ZnIn5 (space group Cmmm) by DFT-r2SCAN -> cohesive energy of the solid 2.18 eV/atom, total density of states (TDOS) at EF 0.42 per eV per atom, unrenormalized Sommerfeld coefficient γ0 5.94 mJ/(mol K²), mass density 7.18 g cm⁻³
CaIn5Ga (space group P4/mmm) by DFT-r2SCAN -> cohesive energy of the solid 2.62 eV/atom, total density of states (TDOS) at EF 0.40 per eV per atom, unrenormalized Sommerfeld coefficient γ0 6.65 mJ/(mol K²), mass density 6.29 g cm⁻³
CaMgIn (space group P4/nmm) by DFT-r2SCAN -> cohesive energy of the solid 2.48 eV/atom, total density of states (TDOS) at EF 0.51 per eV per atom, unrenormalized Sommerfeld coefficient γ0 3.63 mJ/(mol K²), mass density 3.55 g cm⁻³
Na4InNp3N8 (space group C2/m) by DFT-r2SCAN -> cohesive energy of the solid 4.49 eV/atom, total density of states (TDOS) at EF 0.06 per eV per atom, unrenormalized Sommerfeld coefficient γ0 2.1 mJ/(mol K²), mass density 7.50 g cm⁻³, energy of formation including the spin-orbit interaction -0.894 eV/atom
LaYCo2Si2 (space group P4mm) by DFT-r2SCAN -> cohesive energy of the solid 5.14 eV/atom, total density of states (TDOS) at EF 0.36 per eV per atom, unrenormalized Sommerfeld coefficient γ0 5.16 mJ/(mol K²), mass density 5.89 g cm⁻³
AlSnP14 (space group Pnma) by DFT-r2SCAN -> cohesive energy of the solid 3.44 eV/atom, total density of states (TDOS) at EF 0.26 per eV per atom, unrenormalized Sommerfeld coefficient γ0 9.8 mJ/(mol K²), mass density 2.88 g cm⁻³, energy of formation including the spin-orbit interaction -0.045 eV/atom
YBiSe (space group P4/nmm) by r2SCAN+rVV10 -> cohesive energy of the solid 4.62 eV/atom, total density of states (TDOS) at EF 0.09 per eV per atom, unrenormalized Sommerfeld coefficient γ0 0.63 mJ/(mol K²), mass density 7.82 g cm⁻³, energy of formation including the spin-orbit interaction -1.407 eV/atom
V3Mn2Al3 (space group Immm) by DFT-r2SCAN -> cohesive energy of the solid 4.23 eV/atom, total density of states (TDOS) at EF 0.43 per eV per atom, unrenormalized Sommerfeld coefficient γ0 8.16 mJ/(mol K²), mass density 5.09 g cm⁻³